First-principles data

Compound  Space group  Functional  Result
CsAg2IBr2  P21/m  r2SCAN+rVV10  electron occupation of the 4p subshell per bromine atom 5.6; DOS-weighted average of E − E$_{VBM}$ over occupied Br 4p states -1.72 eV
NaSb(SO4)2  C2/m  r²SCAN  electron occupation of the 5s subshell per antimony atom 1.9; DOS-weighted average of E − E$_{VBM}$ over occupied Sb 5s states -6.29 eV; electron occupation of the 5p subshell per antimony atom 1.2; DOS-weighted average of E − E$_{VBM}$ over occupied Sb 5p states -6.14 eV; electron occupation of the 3p subshell per sulfur atom 1.2; DOS-weighted average of E − E$_{VBM}$ over occupied S 3p states -6.87 eV
MoFe  R-3m  r²SCAN  electron occupation of the 4d subshell per molybdenum atom 5.3; occupied Mo 4d band centre relative to E$_{F}$ -2.62 eV; electron occupation of the 3d subshell per iron atom 6.7; occupied Fe 3d band centre relative to E$_{F}$ -2.74 eV
intermetallic Ag$_{5}$AuIn$_{2}$  Pbam  r²SCAN  electron occupation of the 5p subshell per indium atom 2.5; occupied In 5p band centre relative to E$_{F}$ -3.55 eV